{"formula": "CuAl4", "sg": "Ccce", "xc": "DFT (LDA)", "cell volume V (Z = 4) [Å³]": 322.4}